compound	symmetry	system	theory	remark	result
SiP2O7	P6_3/m, no. 176	nitrogen dopant on an oxygen site, site 2c at 1/3 2/3 0.25, in the growth that favours it most	r2SCAN with HSE06 band edges	-	defect formation energy of the 0 charge state for EF at the valence band edge 2.39 eV; defect formation energy of the -1 charge state for EF at the valence band edge 4.94 eV
HfRh2Pd	P4/mmm	-	HSE	-	minimum optical phonon frequency ω_min at the Γ point (imaginary modes negative) 126.9 cm-1
a-HfTaOx (Hf:Ta = 80:20)	-	-	r2SCAN+rVV10	a learned potential made the glass	ρ 9.01 g/cm³
Rb2NpPuO6	Fm-3m, no. 225	-	r²SCAN	-	E_above_hull 58 meV/atom; cohesive energy (E_coh) 5.53 eV per atom; mass density 7.73 g/cm³; E_form (SOC) -2.956 eV per atom
InBiV2O8	I-4, no. 82	1 + 1 superlattice	GGA-PBEsol	-	formation enthalpy -1.97 eV per atom
LaSe2Br2	P-1, no. 2	-	HSE	-	calculated direct band gap 1.53 eV; calculated band gap including spin-orbit coupling 1.14 eV
Pt2Zn3	C2/m, no. 12	-	r²SCAN	-	optical absorption per unit volume of a small spherical particle in water between 400 and 700 nm 21 μm²/μm³; optical absorption per unit volume of a small spherical particle in water between 700 and 1350 nm 5.7 μm²/μm³
CuAg2ZnGa	Imm2	-	r²SCAN	-	bulk modulus K 103 GPa
VMnNiPt	Pmmm	-	r²SCAN	-	bulk modulus K 180 GPa
K2TbTmTe4	P2/m, no. 10	-	HSE	4f levels left out	calculated direct band gap 1.92 eV; calculated band gap including spin-orbit coupling 1.60 eV; calculated direct band gap with SOC 1.61 eV
Ba3Pd7B2	R-3m, no. 166	-	r²SCAN	-	5p-projected electron count per Ba site in the occupied bands 5.9; Ba 5p-band center vs. EF (occupied states) -13.90 eV; 4d-projected electron count per Pd site in the occupied bands 9.3; Pd 4d-band center vs. EF (occupied states) -3.25 eV; 2p-projected electron count per B site in the occupied bands 2.5; B 2p-band center vs. EF (occupied states) -4.17 eV
InP(110)/ZnTe(110) heterointerface	-	-	r2SCAN+rVV10 with HSE06 band edges	-	valence-band offset (InP minus ZnTe) -0.378 eV; conduction-band offset (InP minus ZnTe) -1.03 eV
WMg6	Fm-3m, no. 225	-	r²SCAN	-	density of states within about 0.2 eV of the Fermi energy 1.138 states/eV per atom; Voigt–Reuss–Hill shear modulus 28.69 GPa; VRH Young's modulus 73.62 GPa; single-crystal elastic constant C11 78.30 GPa; single-crystal elastic constant C12 45.61 GPa; single-crystal elastic constant C44 41.81 GPa
Na3Cr2P3S12	P2_1/c, no. 14	-	r²SCAN	-	E_above_hull 0.0 meV/atom; cohesive energy (E_coh) 3.61 eV per atom; mass density 2.25 g/cm³
GaNbO3	Pca2_1, no. 29	-	r²SCAN	-	calculated band gap 0.20 eV
hexagonal TaB2	-	+1.5% biaxial strain in the (10-10) plane	GGA-PBEsol	-	density of states within about 0.2 eV of the Fermi energy 0.345 states/eV per atom; average vF 8.558 10⁵ m/s; strain energy per atom 7.989 meV/atom; mean in-plane stress σ∥ (positive = tensile) 9.294 GPa